Computed values

Within HSE06, the (310) surface of Li3NbO4 in I-43m (ending in LiO (out of Li3NbO4) over half a plane of Li4O4, Li2NbO3 (out of Li3NbO4) and Li2NbO3, from the bulk band edges) is found to have an E_vac − E_VBM of 7.29 eV. Within r2SCAN+rVV10 with HSE06 band edges, Ni at the Bi position in Bi2Se2S in Pnma (Wyckoff 4c, x = 0.01, y = 0.25, z = 0.17, in the chemical potential limit that most favors the defect) (remark: further charges may be stable) is found to have a formation energy E_f of the defect with charge +3 for a Fermi level at the top of the valence band of -0.24 eV, a formation energy E_f of the defect with charge +2 for a Fermi level at the top of the valence band of 0.71 eV, a formation energy E_f of the defect with charge +1 for a Fermi level at the top of the valence band of 1.13 eV, a formation energy E_f of the defect with charge 0 for a Fermi level at the top of the valence band of 1.65 eV, a formation energy E_f of the defect with charge -1 for a Fermi level at the top of the valence band of 2.03 eV and a formation energy E_f of the defect with charge -2 for a Fermi level at the top of the valence band of 3.11 eV. Within r²SCAN, Y6As5S in C2/m is found to have an atomic volume of 24.1 Å³/atom. Y2BiIrO8 in Cmmm was studied in r²SCAN, where its C44 equals 43.7 GPa, its C55 equals 102 GPa and its C66 equals 22.0 GPa. orthorhombic PtGe was studied in r²SCAN (remark: without LO-TO splitting), where its highest Γ-point phonon frequency equals 251 1/cm. Hg3Se2Br2 in C2/m was studied in revPBE+D3, where its formation enthalpy equals -0.33 eV per atom. Within r2SCAN+rVV10, Zr2GeSiTe2 in P-4m2 is found to have a C11 of 187 GPa, a C12 of 41.2 GPa, a C13 of 32.7 GPa, a C33 of 35.1 GPa, a C44 of 38.8 GPa and a C66 of 86.5 GPa. Cm ScAl3N4(010) on P-6m2 WC(11-20) was studied in r2SCAN+rVV10 (remark: this method missed its lab check), where its zero-frequency relative permittivity of the film's bulk crystal in the out-of-plane direction equals 9.08 and its bulk ε∞,zz of the film material (z along the film normal) equals 4.82. Within r2SCAN+U, VSF3 in P21/c is found to have a mh* (∥ b) of 23 m0 and a valence-band hole effective mass at an angle of 2° to c of 42 m0. Within PBEsol, HfTi4MoSi4 in P4/m is found to have a D(E) averaged from about 0.2 eV below to about 0.2 eV above EF of 0.460 states/eV per atom. Within r2SCAN+U, CaW2O6 in C2/m is found to have an rms vibrational amplitude of calcium along a single axis at T = 0 K of 0.050 Å, an rms vibrational amplitude of tungsten along a single axis at T = 0 K of 0.029 Å and an rms vibrational amplitude of oxygen along a single axis at T = 0 K of 0.056 Å. YMg2Zn9 in R-3m was studied in r²SCAN, where its R at λ = 450 nm equals 69 %, its R at λ = 550 nm equals 68 %, its R at λ = 633 nm equals 65 % and its R at λ = 650 nm equals 66 %. Y2Pd4In3 in Cmce was studied in r²SCAN, where its plasma frequency equals 3.77 eV, its √⟨v_F²⟩ equals 4.73 ×10⁵ m/s, its ρ0 × λ equals 17.4 ×10⁻¹⁶ Ω m², its ħω_p,min equals 3.59 eV, its largest intraband plasma frequency equals 3.98 eV and its figure of merit ρλ along the optimal transport axis equals 16.8 ×10⁻¹⁶ Ω m². Within TM, HgZn4Te5 in I-4m2 is found to have a formation enthalpy of -0.28 eV per atom. Within PBEsol, Co2NiCuAl4 in Amm2 is found to have a compression modulus of 172 GPa. Within HSE06, LiCoFeO3 in C2 is found to have a total magnetic moment per atom of 0.17 μB per atom.